DFT results

monoclinic Al2InSe2S2 in Cm, #8 by r2SCAN+D3(BJ) → cell volume (14 atoms) 282.5 Å³
orthorhombic uranium monosilicide in Pnma, #62 by r2SCAN → cell volume 147.7 Å³, number of formula units Z 4
olivine-type beryllium aluminium oxide by HSE06 → cell volume 226.8 Å³, number of formula units Z 4
cubic ZrNb in Pm-3m, #221 by PBEsol → cell volume (2 atoms) 38.90 Å³
orthorhombic cadmium tin nitride in Pna2_1, #33 by r2SCAN → cell volume (Z = 4) 249.8 Å³
monoclinic LiFeSi2O6 in P2_1/c, #14 by r2SCAN+U → cell volume 416.0 Å³, number of atoms in the cell 40
rhombohedral Dy9Al5S21 in R3, #146 by r2SCAN → cell volume (hexagonal axes) 4387 Å³, number of formula units Z 6
orthorhombic Ti2N2O in Cmc2_1, #36 by PBE → cell volume (20 atoms) 334.7 Å³
CsRb2KF4 in Imm2 by r2SCAN+D3(BJ) → cell volume (16 atoms) 365.9 Å³
orthorhombic germanium(IV) oxide in Ama2, #40 by HSE06 → cell volume (Z = 8) 402.7 Å³
3R-copper(I) gallium oxide by r2SCAN+rVV10 → cell volume (hexagonal axes) 129.4 Å³, number of formula units Z 3
Rh3Pt7 in C2/m by PBEsol → cell volume (20 atoms) 291.3 Å³
monoclinic Sc2AsTe in C2/m, #12 by PET-MAD-S 1.6 (machine-learned potential) → cell volume (Z = 2) 183.5 Å³
tetragonal Hg2SnGeAs4 in I-4, #82 by B1WC → cell volume 418.6 Å³, number of formula units Z 2
rhombohedral MgCd2HgO4 in R3m, #160 by PET-OMat-S (machine-learned potential) → cell volume (hexagonal axes) 386.4 Å³, number of atoms in the cell 24, volume per atom 16.10 Å³
1T-LiTiS2 in P-3m1 by PET-OMat-S (machine-learned potential) → cell volume 63.79 Å³, number of atoms in the cell 4
tetragonal MgTi2Mo in P4/mmm, #123 by PET-OMat-S (machine-learned potential) → cell volume 71.87 Å³, number of formula units Z 1, volume per atom 17.97 Å³
monoclinic Sc4GeS3 in C2/m, #12 by r2SCAN+rVV10 → cell volume 294.2 Å³, number of atoms in the cell 16
cuprite-type disilver oxide by SevenNet-l3i5 (machine-learned potential) → cell volume 113.6 Å³, number of atoms in the cell 6, volume per atom 18.93 Å³
orthorhombic Ta3Pd2Pt2 in Cmmm, #65 by r2SCAN → cell volume 223.7 Å³, number of atoms in the cell 14
orthorhombic Ag4Zn8Al in Pmm2, #25 by r2SCAN → cell volume 204.8 Å³, number of formula units Z 1
hexagonal WReSe4 in P-6m2, #187 by PBE+D3(BJ) → cell volume (6 atoms) 117.8 Å³
orthorhombic Sc2RuIr in Cmmm, #65 by HISS → cell volume 129.8 Å³, number of atoms in the cell 8, volume per atom 16.23 Å³
tetragonal Zn2HgSeTe2 in I-4m2, #119 by PBEsol+D3 → cell volume (12 atoms) 337.6 Å³
orthorhombic TmZn2 in Imma, #74 by HSEsol (remark: doubtful) → cell volume (Z = 4) 227.5 Å³
monoclinic CoFe3Cu in P2/m, #10 by PET-OMat-S (machine-learned potential) → cell volume (Z = 2) 115.6 Å³
hexagonal LuAuO2 in P6_3/mmc, #194 by PBEsol+U+D3 → cell volume (8 atoms) 122.4 Å³
LiCrSSe in R3m by PET-OMat-S (machine-learned potential) → cell volume (hexagonal axes, Z = 3) 206.8 Å³, volume per atom 17.23 Å³
hexagonal close-packed metallic silver by WC → cell volume (2 atoms) 33.80 Å³
orthorhombic Cu2RuS3 in Pca2_1, #29 by r2SCAN+rVV10 → cell volume 1052 Å³, number of atoms in the cell 72
orthorhombic PdPt8In2 in Immm, #71 by r2SCAN → cell volume (Z = 2) 368.3 Å³, volume per atom 16.74 Å³
AlSb in P-6m2 by LDA → cell volume 43.30 Å³, number of atoms in the cell 2, volume per atom 21.65 Å³